Calculated properties

- melt-quenched amorphous Ca$_7$La$_3$: r2SCAN (remark: a learned potential made the glass; some cells are partly ordered) vibrational entropy S$_{vib}$ at 300 K 5.74 k_B per atom, zero-point energy (ZPE) 18.0 meV per atom
- glassy niobium titanium tellurium oxide (Nb$_{0.35}$Ti$_{0.07}$Te$_{0.58}$O$_{2.175}$): r2SCAN+rVV10 (remark: a learned potential made the glass) vibrational entropy S$_{vib}$ at 300 K 2.59 k_B per atom, zero-point energy (ZPE) 66.7 meV per atom
- amorphous Si59Al24Ba17 oxide: r2SCAN+rVV10 (remark: a learned potential made the glass) vibrational entropy S$_{vib}$ at 300 K 2.00 k_B per atom, zero-point energy (ZPE) 93.7 meV per atom
- glassy aluminum hafnium tantalum oxide (Al$_{0.4}$Hf$_{0.36}$Ta$_{0.24}$O$_{1.92}$): r2SCAN+rVV10 (remark: a learned potential made the glass) vibrational entropy S$_{vib}$ at 300 K 2.12 k_B per atom, zero-point energy (ZPE) 77.2 meV per atom
- amorphous W62Zn38: r2SCAN (remark: a learned potential made the glass; some cells are partly ordered) vibrational entropy S$_{vib}$ at 300 K 4.41 k_B per atom, zero-point energy (ZPE) 27.4 meV per atom
- glassy silicon lanthanum boron oxide (Si$_{0.54}$La$_{0.4}$B$_{0.06}$O$_{1.77}$): r2SCAN+rVV10 (remark: a learned potential made the glass) vibrational entropy S$_{vib}$ at 300 K 2.23 k_B per atom, zero-point energy (ZPE) 85.8 meV per atom
- amorphous Si93Ba7 oxynitride with 40% N: r2SCAN+rVV10 (remark: a learned potential made the glass) vibrational entropy S$_{vib}$ at 300 K 1.56 k_B per atom, zero-point energy (ZPE) 105 meV per atom
- glassy SiC$_{0.356}$N$_{0.867}$ (2.666 g/cc): r2SCAN+rVV10 (remark: a learned potential made the glass) vibrational entropy S$_{vib}$ at 300 K 1.29 k_B per atom, zero-point energy (ZPE) 103 meV per atom
- glassy tin silicon tungsten oxide (Sn$_{0.5}$Si$_{0.3}$W$_{0.2}$O$_{2.2}$): r2SCAN+rVV10 (remark: a learned potential made the glass) vibrational entropy S$_{vib}$ at 300 K 2.27 k_B per atom, zero-point energy (ZPE) 80.4 meV per atom
- glassy aluminum silicon barium oxide (Al$_{0.39}$Si$_{0.35}$Ba$_{0.26}$O$_{1.545}$): r2SCAN+rVV10 (remark: a learned potential made the glass) vibrational entropy S$_{vib}$ at 300 K 2.18 k_B per atom, zero-point energy (ZPE) 86.3 meV per atom
- glassy silicon lanthanum magnesium potassium oxide (Si$_{0.75}$La$_{0.11}$Mg$_{0.08}$K$_{0.06}$O$_{1.775}$): r2SCAN+rVV10 (remark: a learned potential made the glass) vibrational entropy S$_{vib}$ at 300 K 1.96 k_B per atom, zero-point energy (ZPE) 95.0 meV per atom
- glassy Se-Ge-Sb-Si (29 at.% Ge, 19 at.% Sb and 13 at.% Si, balance Se): r2SCAN+rVV10 (remark: a learned potential made the glass) vibrational entropy S$_{vib}$ at 300 K 4.59 k_B per atom, zero-point energy (ZPE) 30.7 meV per atom
- glassy Te-Ge (33 at.% Ge, balance Te): r2SCAN+rVV10 (remark: a learned potential made the glass) vibrational entropy S$_{vib}$ at 300 K 5.66 k_B per atom, zero-point energy (ZPE) 20.2 meV per atom
- glassy As-Se-Ga (36 at.% Se and 20 at.% Ga, balance As): r2SCAN+rVV10 (remark: a learned potential made the glass) vibrational entropy S$_{vib}$ at 300 K 4.62 k_B per atom, zero-point energy (ZPE) 28.3 meV per atom
- glassy Ge-Te-As (34 at.% Te and 30 at.% As, balance Ge): r2SCAN+rVV10 (remark: a learned potential made the glass) vibrational entropy S$_{vib}$ at 300 K 5.04 k_B per atom, zero-point energy (ZPE) 24.5 meV per atom
- amorphous Ge42As28Se30: r2SCAN+rVV10 (remark: a learned potential made the glass) vibrational entropy S$_{vib}$ at 300 K 4.55 k_B per atom, zero-point energy (ZPE) 28.6 meV per atom
- glassy Al-Mg-Zr-O (cation ratio Al:Mg:Zr = 80:14:6): r2SCAN+rVV10 (remark: a learned potential made the glass) vibrational entropy S$_{vib}$ at 300 K 1.66 k_B per atom, zero-point energy (ZPE) 87.7 meV per atom
- glassy silicon aluminum calcium oxide (Si$_{0.59}$Al$_{0.31}$Ca$_{0.1}$O$_{1.745}$): r2SCAN+rVV10 (remark: a learned potential made the glass) vibrational entropy S$_{vib}$ at 300 K 1.78 k_B per atom, zero-point energy (ZPE) 97.3 meV per atom
- amorphous Al72Ti15Te13 oxide: r2SCAN+rVV10 (remark: a learned potential made the glass) vibrational entropy S$_{vib}$ at 300 K 1.80 k_B per atom, zero-point energy (ZPE) 84.4 meV per atom
- amorphous Ga50Sn23Zn18Zr9 oxide: r2SCAN+rVV10 (remark: a learned potential made the glass) vibrational entropy S$_{vib}$ at 300 K 2.39 k_B per atom, zero-point energy (ZPE) 68.2 meV per atom
- glassy silicon aluminum magnesium oxide (Si$_{0.56}$Al$_{0.36}$Mg$_{0.08}$O$_{1.74}$): r2SCAN+rVV10 (remark: a learned potential made the glass) vibrational entropy S$_{vib}$ at 300 K 1.70 k_B per atom, zero-point energy (ZPE) 98.0 meV per atom
- glassy bismuth tantalum hafnium oxide (Bi$_{0.39}$Ta$_{0.33}$Hf$_{0.28}$O$_{1.97}$): r2SCAN+rVV10 (remark: a learned potential made the glass) vibrational entropy S$_{vib}$ at 300 K 2.81 k_B per atom, zero-point energy (ZPE) 62.7 meV per atom
- glassy indium tin zinc tungsten oxide (In$_{0.41}$Sn$_{0.23}$Zn$_{0.22}$W$_{0.14}$O$_{1.715}$): r2SCAN+rVV10 (remark: a learned potential made the glass) vibrational entropy S$_{vib}$ at 300 K 2.62 k_B per atom, zero-point energy (ZPE) 64.8 meV per atom
- amorphous C95Si5 at 3.450 g/cm³: r2SCAN+rVV10 (remark: a learned potential made the glass; the glass is under strong stress) vibrational entropy S$_{vib}$ at 300 K 0.434 k_B per atom, zero-point energy (ZPE) 170 meV per atom